Computed values

We ran r2SCAN+D4 on BrLu3O4 (P4/mmm) (remark: doubtful: it includes the strain energy of another functional's geometry) and found that its formation enthalpy is -3.50 eV per atom.
When LaSi3Ti (P63/mmc) is calculated with r²SCAN, the formation enthalpy is -0.72 eV per atom.
We ran r²SCAN on Ga4Mn5Zn (P4/mmm) (remark: doubtful: it includes the strain energy of another functional's geometry) and found that its formation enthalpy is -0.16 eV per atom.
We ran r²SCAN on CrPtRuW (Pmmm) and found that its formation enthalpy is -0.11 eV per atom.
We ran r²SCAN on C4Ti8Zn (I4/m) and found that its formation enthalpy is -0.73 eV per atom.
We ran PBEsol on AgAuBa2O4 (C2/m) and found that its formation enthalpy is -1.51 eV per atom.
We ran r²SCAN on Hf2PdSi4Ta (Pmm2) and found that its formation enthalpy is -0.33 eV per atom.
When InH3 (Immm) is calculated with HSE06+D3(BJ) (remark: doubtful: it includes the strain energy of another functional's geometry), the formation enthalpy is 0.43 eV per atom.
We ran MS-PBEl on a nanosheet of Co3IrTe8 (C2/m) (1L nanosheet) (remark: doubtful: it includes the strain energy of another functional's geometry) and found that its formation enthalpy is -0.22 eV per atom.
When MoAg (Pmma) is calculated with mBEEF, the formation enthalpy is 0.54 eV per atom.
We ran r²SCAN on Pt4Ti (R-3m) and found that its formation enthalpy is -0.38 eV per atom.
When C15H11NO (P-1) is calculated with r2SCAN+rVV10, the formation enthalpy is -0.08 eV per atom.
When mercury peroxide (C2/m) is calculated with r2SCAN+rVV10, the formation enthalpy is 0.00 eV per atom.
We ran r²SCAN on Y3Ru2Zn (P4/mmm) and found that its formation enthalpy is -0.40 eV per atom.
When Al3Cu2In (P-4m2) is calculated with r²SCAN, the formation enthalpy is -0.13 eV per atom.
We ran LDA on AuInSn (Ima2) (remark: doubtful: it includes the strain energy of another functional's geometry) and found that its formation enthalpy is -0.13 eV per atom.